First-principles data

compound  space group  system  theory  remark  result  experimental value
a-Si₀.₇₆Al₀.₂₄OxNy (N/(N+O) = 0.05)  -  -  r2SCAN+rVV10  a learned potential made the glass; this method failed its lab check; its conductivities tend to be low  Allen-Feldman thermal conductivity at 600 K 1.15 W m⁻¹ K⁻¹  -
Nd₂Co₂Al  Immm  -  r²SCAN  -  average spin moment per Co atom including induced moments 1.17 μB  -
melilite-type Sr₂ZnGe₂OS₆  -  -  r2SCAN shifted to the HSE06 gap  -  RI at 589 nm (polarization ⊥ c) 2.16; index of refraction along c at a wavelength of 589 nm 2.28  -
LaPt2GeSb  P21/m  -  r²SCAN  -  imaginary part of the interband dielectric function at 3 eV 11; imaginary part of the interband dielectric function at 5 eV 8.2  -
In₃GaN₄  I4̄2m  -  r²SCAN  -  net magnetization 0.00 μ_B/atom  -
ZnMnSeS  R3m  -  r²SCAN  -  B/G ratio 2.72; speed of longitudinal sound waves 4.66 km s⁻¹; vt 2.31 km s⁻¹; mean sound speed 2.59 km s⁻¹; Debye temperature θD 275 K; theoretical minimum κL 0.65 W m⁻¹ K⁻¹  -
Cr2RhIr  Pmm2  -  r²SCAN  metallic, and in good metals electrons carry most of the heat  B/G ratio 1.74; speed of longitudinal sound waves 5.40 km s⁻¹; vt 3.08 km s⁻¹; mean sound speed 3.42 km s⁻¹; Debye temperature θD 428 K; theoretical minimum κL 1.1 W m⁻¹ K⁻¹  -
Co2PtNi3  Amm2  (010) surface, 3.9 Å film  PET-OMat-S (machine-learned potential)  doubtful: the cell's symmetry or starting geometry may have kept it from a lower structure  specific surface energy 2.26 J/m²  -
Mg₂Nb₂Ir₃  R3̄m  -  r²SCAN  -  ⟨ε2^inter⟩ (800–2500 nm) 21  -
Cs₄OBr₂  I4/mmm  -  r2SCAN+rVV10 shifted to the HSE06 gap  -  RI at 589 nm (polarization ⊥ c) 1.68; index of refraction along c at a wavelength of 589 nm 1.75  -
La6Sb2As3Te  C2/m  -  r2SCAN+rVV10  -  C46 -9.9 GPa  -
Ca₃Ag₂  Immm  -  r²SCAN  -  product of resistivity and electron mean free path along the least favourable axis 23.4 ×10⁻¹⁶ Ω m²  -
chalcopyrite CuAlTe₂  -  external pressure of 1.5 GPa  PBEsol  -  lowest Γ-point phonon frequency excluding acoustic modes (imaginary reported as negative) 54.13 1/cm; mean κ_lat (T = 300 K) 13.12 W m⁻¹ K⁻¹; lattice thermal conductivity κ⊥ (normal to c) at 300 K 13.27 W m⁻¹ K⁻¹; c-axis lattice thermal conductivity at 300 K 12.84 W m⁻¹ K⁻¹; isotopically pure lattice thermal conductivity κ_pure at 300 K, averaged over x, y and z 13.46 W m⁻¹ K⁻¹  CuAlTe2 (chalcopyrite, I-42d) at ambient pressure: thermal conductivity = 3.2 W/(m K)
Li₃Ho₅S₈  R3̄m  -  Meep, on r2SCAN  -  wire-grid polarizer extinction ratio at 365 nm 1.8 dB; wire-grid transmittance T at λ = 365 nm 93 %  -
CsAmI₃  Cmcm  -  r2SCAN+rVV10 shifted to the HSE06 gap  -  theoretical offset of the absorption onset above the band gap 0.07 eV; optical absorption edge at 10 μm⁻¹ (direct transitions only) 3.20 eV; optical absorption coefficient for vertical transitions at a wavelength of 589 nm 0.30 per μm; theoretical maximum power conversion efficiency of a 0.5 μm thick solar cell from direct absorption 19.0 %  -
KPbMgCl6  P-31c  -  r2SCAN+rVV10  -  principal EFG component Vzz at the K site -0.35 ×10²¹ V/m²; quadrupole asymmetry parameter for potassium 0.03; K quadrupolar coupling magnitude 0.511 MHz; position of the highest-frequency peak in the potassium NQR spectrum 0.256 MHz; principal EFG component Vzz at the Pb site 3.23 ×10²¹ V/m²; quadrupole asymmetry parameter for lead 0.00  -